Crystal & Symmetry & Case & Method & Remark & Result \\
\hline
YGaF6 & C2/m & - & r2SCAN+rVV10 & - & m*_h,b 1.1 m_0; hole effective mass along a direction 10° from [101] 7.8 m_0; hole effective mass along a direction 13° from [10−1] 30 m_0 \\
CsSrI3 & Cmcm & - & r2SCAN+rVV10 & - & enthalpy of formation -1.91 eV atom⁻¹ \\
Sc3AsO7 & C2221 & - & r²SCAN & - & low-frequency dielectric constant 21.2 \\
Ag2CdSiTe2Se2 & C2 & - & r2SCAN+rVV10 & - & average on-site force constant of Ag 53 N/m; average on-site force constant of Cd 71 N/m; average on-site force constant of Si 198 N/m; average on-site force constant of Te 119 N/m; average on-site force constant of Se 128 N/m \\
Mg2Ni3In2 & R-3m & - & r²SCAN & - & free-carrier plasma energy without interband screening 4.84 eV; minimum unscreened plasma energy over polarizations 4.16 eV; lowest-energy plasmon 13.01 eV; quasi-static Q_LSPR (−ε_1/ε_2) at 633 nm 0.61; percentage of solar radiation absorbed by an opaque slab 39 %; T_vis of a 10 nm film 41 % \\
CaMn2O4 & Pnma & - & r2SCAN+U & - & m_e* along a 1.2 m_0; electron effective mass m_e* along the b direction 1.5 m_0 \\
CsLiZnTe2 & I-4m2 & - & r2SCAN+rVV10 & - & m_h* (ab plane) 0.62 m_0; hole mass parallel to the c-axis 4.3 m_0 \\
TbIG (Tb3Fe5O12) & - & - & r2SCAN0 & 4f moments left out & Fe spin magnetic moment m_s 4.11 μB \\
delafossite SmCuO2 & - & absolute temperature 600 K & r²SCAN & - & third-order force as a percentage of the second-order force for classical thermal displacements 29; four-phonon percentage of the total scattering rate of heat-carrying phonons 34; percentage contribution of tunneling to thermal conductivity 4 \\
BiMgMn2O6 & R3 & - & r2SCAN+U & - & logarithmic volume derivative of the magnetic moment 0.52; B 157 GPa \\
PtGe2(101) on TiAl(110) & - & - & r2SCAN+rVV10 & - & work of interfacial separation 3.02 J m⁻²; minimum distance across the interface d_min 2.42 Å; Φ(film) − Φ(substrate) 0.33 eV \\
Sc4ZnC2Bi & P-6m2 & - & r²SCAN & - & occupied Bi 6s band center relative to the Fermi level -11.49 eV; Bi 6p PDOS per atom integrated over occupied states 3.6; occupied Bi 6p band center relative to the Fermi level -3.28 eV \\
CdBeSe2 & Pna21 & Cd vacancy & r2SCAN with HSE06 band edges & - & E(2-/-) - E_VBM 1.14 eV; E_CBM - E(2-/-) 1.68 eV \\
Na2CeNp2S6 & C2/m & - & r2SCAN+rVV10 & - & electron band mass 1.60 m_0 \\
ZrCr6Ge6 & Amm2 & - & r²SCAN & - & enthalpy of formation -0.15 eV atom⁻¹ \\
BiCrPaO6 & P-31c & - & r²SCAN & - & energy above the ground-state hull 151 meV per atom; cohesive energy per atom 5.72 eV atom⁻¹; ρ 7.86 g/cm³; ΔE_f with SOC -2.428 eV atom⁻¹ \\
ZrPtSi & Pnma & - & r²SCAN & - & shear modulus of elasticity 109 GPa; Young's modulus (Y) 275 GPa; Poisson ratio 0.27; ρ 10.6 g/cm³; B 196 GPa; A_U 0.11 \\
Ca2LaBi5 & I4/mmm & - & r2SCAN+rVV10 & - & shear modulus of elasticity 15.3 GPa; Young's modulus (Y) 41.7 GPa; Poisson ratio 0.36; ρ 8.53 g/cm³; B 51.0 GPa; A_U 0.69 \\
CrNi14Pt & P4/mmm & - & r2SCAN+SOC & - & orbital moment per Pt atom (M ∥ c) 0.084 μB; μ_orb of Pt (spins ∥ a) 0.104 μB \\
Tl2AgCuCl4 & I-42m & - & r2SCAN+rVV10 shifted to the HSE06 gap & - & theoretical excess of the optical onset over the energy gap 0.49 eV; optical absorption edge at 10 μm⁻¹ (direct transitions only) 3.97 eV; linear absorption coefficient (direct transitions, 589 nm) 0.00 per μm; theoretical maximum power conversion efficiency of a 0.5 μm thick solar cell from direct absorption 6.6 % \\
TaNbCrFe & P4mm & (110) surface, 8.6 Å thick film & HSE06 & doubtful: it includes the strain energy of another functional's geometry & specific surface energy 2.24 J m⁻² \\
Ba5P9 & Fdd2 & - & r2SCAN+rVV10 & - & average Ba vibrational frequency ω_av 81 1/cm; average P vibrational frequency ω_av 237 1/cm \\
K2Mo3As4O20 & C2/c & - & r²SCAN & - & E(VB) − E(VB−1) 0.00 eV \\
CeIrSi & P213 & 193Ir Mössbauer spectrum & r²SCAN & - & chemical isomer shift of Ir relative to iridium metal 1.70 mm/s \\
InAsO4 & Cmcm & - & HSE06 & - & high-frequency dielectric constant ε_∞ 3.26; refractive index (RI) 1.81; birefringence δ 0.004; normal-incidence reflectivity from ε_∞ 0.082; electronic polarizability volume 8.06 Å³ per formula unit \\
P63/mmc Ti2AlN(0001) on P212121 Ag2SiO3(010) & - & - & r2SCAN+rVV10 & this method failed a lab check: work of separation & work of interfacial separation 3.90 J m⁻² \\
amorphous Fe74.8B18Co5Nb2Ag0.2 & - & - & r²SCAN & a learned potential made the glass & isochoric specific heat capacity from harmonic phonons at 500 K 0.488 J/g·K; isochoric specific heat capacity from harmonic phonons at 600 K 0.496 J/g·K \\
In2GaAl3Sb6 & Pm & neutral Ga-on-In antisite (site 1 of 2), 24-atom cell, from the pure elements & r²SCAN & - & formation energy E_f 0.05 eV \\
BiMg2O3(OH)3 & Cm & - & r2SCAN+rVV10 & - & average volume per atom 10.0 A^3/atom \\
glassy aluminum tantalum oxide (Al0.5Ta0.5O2) & - & - & r2SCAN+rVV10 & a learned potential made the glass; this method failed its lab check; its conductivities tend to be low & κ at 300 K in the Allen-Feldman model 0.757 W m-1 K-1; thermal diffusivity a (T = 300 K) 0.334 mm²/s \\
Mg2Zn5Te7 & Imm2 & neutral Mg vacancy, 28-atom cell, from the pure elements & SevenNet-0+D3(BJ) (machine-learned potential) & - & formation energy E_f 2.50 eV \\
Cs3HSe2O8 & C2/m & - & r2SCAN+SOC & - & spin splitting ΔE_VB 0.00 meV; valence-band spin-splitting strength α_v 0.00 eV Å; spin splitting of the conduction band 0.00 meV; k-linear conduction-band spin-splitting coefficient 0.00 eV Å \\